DFT results

PET-OMat-S (machine-learned potential) run on Mn2CoZn [P4mm], at 10 GPa finished: lowest optical phonon at the zone centre (negative if imaginary) = 197.2 cm⁻¹
HSE06 run on Pd2Pt7 [P-31m] finished: calculated band gap = 0.00 eV
r2SCAN run on MoNiIr2 [Pmmn] finished: quadrupole coupling size (Ni) = 10.5 MHz, highest NQR line (Ni) = 5.83 MHz
HSE06 run on SrAuSi [P-6m2] finished: density of states within about 0.2 eV of the Fermi level = 0.447 states/eV per atom, mean Fermi velocity = 6.641 10⁵ m/s, shear modulus (Hill average) = 30.57 GPa, Young's modulus (Hill average) = 79.24 GPa, elastic constant C11 = 128.4 GPa, elastic constant C12 = 58.96 GPa
r2SCAN run on RuCuAl [P4/nmm] finished: volume = 12.8 Å³/atom
PBEsol run on Li7Sc8Cu8BeGa6Al [R3m] finished: shear modulus = 54 GPa, Young's modulus = 133 GPa
HSE06 run on GeS0.5Se1.5 [I-42d], configurationally random alloy finished: calculated band gap with spin-orbit coupling = 2.51 eV, calculated least direct gap = 2.88 eV, calculated gap bowing = 0.66 eV
r2SCAN+rVV10 run on hexagonal Ti2AlC (0001)/cubic LaAlO3 (110) stack finished: shortest distance across = 2.00 Å, interface dipole = 1.80 eV
r2SCAN run on Fe3Ta2Se8 [Pbam] finished: energy of formation = -0.60 eV/atom
r2SCAN run on Zr3RhZn2 [P4/mmm] finished: reflectance (450 nm) = 45 %, reflectance (550 nm) = 58 %, reflectance (633 nm) = 62 %, reflectance (650 nm) = 62 %
r2SCAN run on Hf3NbAl8 [R3m] finished: mean Bader basin volume (Hf) = 17.1 Å³, mean Bader basin volume (Nb) = 19.8 Å³, mean Bader basin volume (Al) = 16.2 Å³
r2SCAN+rVV10 run on hexagonal C (0001)/hexagonal AlN (10-10) stack finished: shortest distance across = 3.02 Å, interface dipole = -0.628 eV
r2SCAN run on La2NiGe [P2_1/m] finished: field gradient Vzz (Ni) = 8.41 ×10²¹ V/m², field gradient's asymmetry (Ni) = 0.80, quadrupole coupling size (Ni) = 33.0 MHz, highest NQR line (Ni) = 18.1 MHz, field gradient Vzz (Ge) = -1.61 ×10²¹ V/m², field gradient's asymmetry (Ge) = 0.92
r2SCAN+rVV10 run on Cs3AuS [Pnma] finished: electrons per atom (filled shells, Cs 5p) = 6.0, band centre from the valence band top (filled shells, Cs 5p) = -8.43 eV, electrons per atom (filled shells, Au 5d) = 10, band centre from the valence band top (filled shells, Au 5d) = -2.57 eV, electrons per atom (filled shells, S 3p) = 5.4, band centre from the valence band top (filled shells, S 3p) = -0.18 eV
r2SCANh run on LaLuCu2O2Se2 [P4mm] finished: calculated smallest direct gap = 2.163 eV
r2SCAN+SOC run on ZrReSeTe3 [P3m1] finished: density of states within about 0.2 eV of the Fermi level = 0.576 states/eV per atom